First-principles data

[r2SCAN] AlGaInScSe6 (R3, No. 146): ΔE_f = -0.95 eV per atom
[evGW0@r2SCAN] In3GaP3As (Amm2), +2% biaxial strain in the (001) plane: theoretical direct gap E_g,dir = 1.083 eV
[r2SCAN+U] NixMn1−xO (x = 0.25) (Fm-3m, No. 225), disordered solid solution: mean absolute spin magnetic moment within Mn atomic spheres = 4.20 μB, mean absolute spin magnetic moment within Ni atomic spheres = 1.66 μB
[HSE06 with spin–orbit coupling] BiLaF6 (Amm2, No. 38), conduction electrons: absolute Seebeck coefficient S(T = 900 K) at doping level N = 1e+18 cm⁻³ = -731 uV/K, absolute Seebeck coefficient S(T = 900 K) at doping level N = 1e+19 cm⁻³ = -533 uV/K, absolute Seebeck coefficient S(T = 900 K) at doping level N = 1e+20 cm⁻³ = -336 uV/K, absolute Seebeck coefficient S(T = 900 K) at doping level N = 1e+21 cm⁻³ = -155 uV/K
[r2SCAN] BaCu(SeO3)2 (C2/c), at 300 K: κ_L along a in a single 100 nm grain = 0.91 W/(m·K), lattice thermal conductivity along the b axis within a single 100 nm grain = 1.9 W/(m·K), c-axis lattice thermal conductivity of a single 100 nm grain = 1.3 W/(m·K)
[r2SCAN+U] CuCoO3 (R-3): net spin moment = 0.00 μB/atom
[HSE06] thulium borate (C2/c, No. 15) (remark: 4f levels left out): theoretical bandgap = 7.55 eV
[HSE06 with spin–orbit coupling] IrCaNaH6 (F-43m, No. 216), conduction electrons: largest ratio of power factor to scattering time at 300 K = 9.0 ×10¹⁰ W/(m K² s), largest ratio of power factor to scattering time at 600 K = 25 ×10¹⁰ W/(m K² s), largest ratio of power factor to scattering time at 900 K = 44 ×10¹⁰ W/(m K² s)
[HSE06] Al2LaSi2 (P-3m1, No. 164), +1% isotropic strain within the (0001) plane: atomic volume = 21.9 Å³ per atom
[HSE06] Sn2CdPb2S5 (R-3m, No. 166): ΔE_f = -0.46 eV per atom
[r2SCAN] Al3GaNi4 (R3, No. 146): Im ε_inter at ħω = 0.5 eV = 25, Im ε_inter at ħω = 0.75 eV = 56, Im ε_inter at ħω = 1 eV = 39, Im ε_inter at ħω = 1.25 eV = 33, Im ε_inter at ħω = 1.5 eV = 26, Im ε_inter at ħω = 2 eV = 15
[HSE06] PtFe7 (I4/mmm, No. 139): net spin moment = 2.78 μB/atom
[r2SCAN] Ni6TaTi (P-6m2, No. 187): Ti 3d partial density of states at the Fermi level per eV per Ti atom = 0.49, Ta 5d partial density of states at the Fermi level per eV per Ta atom = 0.46, Ni 3d partial density of states at the Fermi level per eV per Ni atom = 0.32
[PBEsol] Au4MnSc (P4/mmm, No. 123): electronic density of states near the Fermi level (within about 0.4 eV) = 0.356 states/eV per atom, degree of spin polarisation around E_F = 3.96 %, maximum local spin moment = 3.909 μB
[PBEsol] TiLuSi (I4/mmm, No. 139): atomic volume = 18.8 Å³ per atom
[r2SCAN] GaBe2KF8 (C2/m, No. 12): theoretical bandgap = 7.16 eV
[HSE06 with spin–orbit coupling] Bi3Ba4SbO12 (C2/m, No. 12), free holes: largest ratio of power factor to scattering time at 300 K = 23 ×10¹⁰ W/(m K² s), largest ratio of power factor to scattering time at 600 K = 49 ×10¹⁰ W/(m K² s), largest ratio of power factor to scattering time at 900 K = 65 ×10¹⁰ W/(m K² s)
[PET-OMat-S+D3(BJ) (machine-learned potential)] C8H10N2O3 (Cc, No. 9), 2 GPa: lowest q = 0 optical phonon frequency ν_opt (minus sign if imaginary) = -188.0 1/cm
[r2SCAN] SrSn3 (R-3m), neutral Sn vacancy, site 18h at 0.16 0.84 0.05, Sn-rich: formation energy before geometry optimization = 0.53 eV
[r2SCAN+rVV10] C2H6ONCl (P21/m, No. 11): conduction-band effective mass = 3.10 m0
[PBEsol+DMFT] V2Co3 (I4/mmm), at 4 GPa: maximum PM-phase persistent d-shell moment = 0.459 μB, largest instantaneous d-electron local moment = 1.880 μB, m*/m_band = 1.635
[HSE06 with spin–orbit coupling] Hf2Pd2InBi (I-42d): intrinsic thermopower at 300 K with a scattering rate proportional to the density of states = -534 uV/K, intrinsic thermopower at 600 K with a scattering rate proportional to the density of states = -216 uV/K, intrinsic thermopower at 900 K with a scattering rate proportional to the density of states = -137 uV/K
[r2SCAN] Cu2Pt3Fe3 (Immm, No. 71): average Bader volume of Fe = 10.2 Å^3, average Bader volume of Pt = 17.9 Å^3, average Bader volume of Cu = 11.3 Å^3
[r2SCAN with spin–orbit coupling] SnGe2F8 (C2/m, No. 12), free holes: largest ratio of power factor to scattering time at 300 K = 19 ×10¹⁰ W/(m K² s), largest ratio of power factor to scattering time at 600 K = 25 ×10¹⁰ W/(m K² s), largest ratio of power factor to scattering time at 900 K = 26 ×10¹⁰ W/(m K² s)